[DFT-PBEsol] HfTiNbAu (space group P4mm): unit cell volume (4 atoms) = 71.10 Å³, volume per atom = 17.77 Å³
[DFT-r2SCAN] orthorhombic RbCa2Cl5 (rubidium calcium chloride) (space group #71): unit-cell volume = 434.8 Å³, number of atoms in the cell = 16
[MACE-MPA-0 (machine-learned potential)] hexagonal Mn4SeTe3 (space group #187): unit cell volume = 183.1 Å³, number of formula units Z = 1
[DFT-PBEsol] clinopyroxene MgGeO3: conventional cell volume (40 atoms) = 436.1 Å³
[DFT-PBEsol] rhombohedral Cd3Zn5Te8 (cadmium zinc telluride) (space group #160): volume of the conventional unit cell (hexagonal axes) = 1451 Å³, number of formula units Z = 3
[r²SCAN+rVV10] hexagonal NaBaScH6 (sodium barium scandium hydride) (space group #174): cell volume V (9 atoms) = 111.8 Å³
[DFT-PBEsol] Ag2MnF6 (space group C2/m): conventional cell volume = 242.6 Å³, number of atoms in the cell = 18
[DFT-PBEsol] Pb3SiGe4 (space group Pmm2): conventional cell volume (8 atoms) = 228.8 Å³
[revPBE+D3] Ti3O5(OH)2 (space group C2/m): volume of the conventional unit cell = 554.4 Å³, number of atoms in the cell = 48
[r²SCAN+rVV10] orthorhombic MgGaF5 (magnesium gallium fluoride) (space group #20): volume of the conventional unit cell = 302.7 Å³, number of formula units Z = 4
[r²SCAN+rVV10] Cs2PbBi (space group Pbcm): unit-cell volume = 720.3 Å³, number of atoms in the cell = 16, volume per atom = 45.02 Å³
[DFT-r2SCAN] hexagonal Nb6FeP2 (niobium iron phosphide) (space group #189): cell volume V (Z = 1) = 142.5 Å³
[DFT (LDA)] rhombohedral HgAlSbTe (space group #160): volume of the unit cell (hexagonal axes) = 371.3 Å³, number of formula units Z = 3, volume per atom = 30.94 Å³
[DFT-PBE] orthorhombic intermetallic TiNbVSn (space group #47): unit-cell volume (8 atoms) = 139.9 Å³
[DFT (LDA)] Ti3Ga5 (space group Pmmm): volume of the unit cell (Z = 1) = 117.5 Å³
[DFT-r2SCAN] trigonal Sc6MgN2 (scandium magnesium nitride) (space group #164): unit-cell volume = 334.6 Å³, number of atoms in the cell = 18